| Crystal | Symmetry | Functional | Result |
|---|---|---|---|
| CeNb4Ru5 | P4/m | PBE | conventional cell volume (Z = 1) 168.5 Å³ |
| SnGeSi2O8 | C2/m | LAK | unit cell volume 223.3 Å³; number of formula units Z 2; volume per atom 9.306 Å³ |
| H2TaBiS6 | R3 | LDA | cell volume V (hexagonal axes) 503.3 Å³; number of formula units Z 3; volume per atom 16.78 Å³ |
| Eu7H12Br2 | P-6 | r²SCAN | unit cell volume 321.5 Å³; number of formula units Z 1 |
| monoclinic β-molybdenum(VI) oxide | - | r²SCAN | cell volume V (16 atoms) 217.8 Å³ |
| LaZnPO | R-3m | PBEsol | unit cell volume (hexagonal axes) 430.3 Å³; number of atoms in the cell 24 |
| calcium ferrite-type CaAl2O4 | Pnma | r²SCAN | unit cell volume (28 atoms) 263.5 Å³ |
| IrRh2Co4Ni | I4/mmm | r²SCAN | cell volume (Z = 2) 198.3 Å³ |
| ZrAsS | P4/nmm | PBE | unit cell volume 111.0 Å³; number of formula units Z 2 |
| Au2ZnAl2 | Pmmn | r²SCAN | volume of the conventional unit cell 172.0 Å³; number of formula units Z 2; volume per atom 17.20 Å³ |
| In2(CN2)3 | C2/m | r²SCAN | unit-cell volume (Z = 2) 308.7 Å³; volume per atom 14.03 Å³ |
| C15 GdNi2 | - | PET-OMat-S (machine-learned potential) | volume of the conventional unit cell 370.3 Å³; number of atoms in the cell 24 |
| nickel germanide (NiGe) | P213 | vdW-DF-cx | unit cell volume (8 atoms) 103.2 Å³ |
| BAl7N8 | Cm | PET-OMAD-S (machine-learned potential) | conventional cell volume (32 atoms) 316.4 Å³; volume per atom 9.888 Å³ |
| Mg2Ge2As3P | C2 | r2SCANh | cell volume V 380.6 Å³; number of atoms in the cell 16; volume per atom 23.79 Å³ |
| Ca3MnBi2O9 | P-3m1 | CHGNet 0.3.0 (machine-learned potential) | cell volume 217.3 Å³; number of formula units Z 1 |
| SrLa3Ni2O8 | Amm2 | PBE+U | unit cell volume (Z = 2) 376.9 Å³; volume per atom 13.46 Å³ |
| Ga3AlAsN3 | Pm | r2SCAN+SOC | volume of the conventional unit cell 109.6 Å³; number of formula units Z 1 |
| AgTe | Fm-3m | MACE-MPA-0 (machine-learned potential) | unit-cell volume 201.6 Å³; number of atoms in the cell 8 |
| SrAsP | Pna21 | PET-OMAD-S (machine-learned potential) | cell volume V (Z = 4) 336.8 Å³ |
| GdMg11AlSi11O36 | Pm | r²SCAN | unit cell volume (60 atoms) 501.6 Å³ |
| Zr6CdAg | Pm-3 | r2SCAN+SOC | conventional cell volume 173.6 Å³; number of formula units Z 1; volume per atom 21.70 Å³ |
| CsRbGd2Se4 | P2/m | PBEsol | conventional cell volume 249.2 Å³; number of formula units Z 1; volume per atom 31.15 Å³ |
| Sr4Se3S | Pm-3m | r²SCAN | unit cell volume (8 atoms) 240.9 Å³; volume per atom 30.11 Å³ |
| half-Heusler LiGaSn | F-43m | r²SCAN | volume of the conventional unit cell 260.5 Å³; number of formula units Z 4; volume per atom 21.71 Å³ |
| CdZrN2 | P3m1 | PET-MAD-S 1.6 (machine-learned potential) | unit cell volume (Z = 1) 55.46 Å³ |
| ZrTi3O8 | P2/m | r²SCAN | unit cell volume 132.0 Å³; number of atoms in the cell 12 |
| Cs2TlICl4 | P4/mmm | r²SCAN | unit cell volume 347.5 Å³; number of formula units Z 1 |
| TaMoSiC3 | P3m1 | PBEsol | unit-cell volume (Z = 1) 73.36 Å³ |
| Rb5AuPu6Cl36 | R3 | r2SCAN+U | cell volume (hexagonal axes, 144 atoms) 4864 Å³; volume per atom 33.78 Å³ |
| Nb3V2Ge3 | P63/mcm | r²SCAN | unit cell volume 247.0 Å³; number of formula units Z 2 |
| MgPbSeTe | R3m | PET-MAD-S 1.6 (machine-learned potential) | volume of the unit cell (hexagonal axes) 333.1 Å³; number of formula units Z 3 |